Ca2Ag2Sn [C2/c] was studied in r2SCAN, where its unit cell volume (Z = 4) equals 494.6 Å³ and its volume per atom equals 24.73 Å³.

Al<sub>3</sub>PdTa<sub>2</sub> [P6<sub>3</sub>/mmc] was studied in PBEsol, where its unit cell volume (Z = 2) equals 182.7 Å³.

MgHg<sub>5</sub>S<sub>3</sub>Se<sub>3</sub> [P3m1] was studied in r2SCAN, where its unit cell volume (12 atoms) equals 327.8 Å³.

YPdAlSi2 [I-4m2] was studied in LDA, where its unit cell volume (10 atoms) equals 162.9 Å³.

Within HSE06, Ca<sub>5</sub>P<sub>3</sub>H [P6<sub>3</sub>/mcm] is found to have a unit cell volume of 386.5 Å³, a number of formula units Z of 2 and a volume per atom of 21.47 Å³.

Within GFN1-xTB (tight binding), gamma-CuBr [F-43m] is found to have a unit cell volume (Z = 4) of 196.0 Å³.

GeSi<sub>7</sub> [P-43m] was studied in r2SCAN+rVV10, where its unit cell volume (8 atoms) equals 162.6 Å³ and its volume per atom equals 20.33 Å³.

SrGe2 [R-3m] was studied in PET-OMAD-S (machine-learned potential), where its unit cell volume (hexagonal axes, 18 atoms) equals 455.4 Å³.

Within SCAN, YSc2Rh3 [P4/mmm] is found to have a unit cell volume of 104.8 Å³ and a number of atoms in the cell of 6.

HgCuF<sub>4</sub> [I4/mcm] was studied in r2SCAN+U, where its unit cell volume (Z = 4) equals 308.6 Å³.

Pr3NbO4Br6 [P63/m] was studied in r2SCAN+rVV10, where its unit cell volume equals 619.4 Å³ and its number of atoms in the cell equals 28.

Within PET-MAD-S 1.6 (machine-learned potential), Ga<sub>2</sub>Cu<sub>3</sub>Y<sub>2</sub> [C2/m] is found to have a unit cell volume of 249.3 Å³ and a number of formula units Z of 2.